Calculations on NbRhZn (#194) with r²SCAN yield an imaginary dielectric function ε_2 (interband only) at 3 eV of 21 and an imaginary dielectric function ε_2 (interband only) at 5 eV of 12.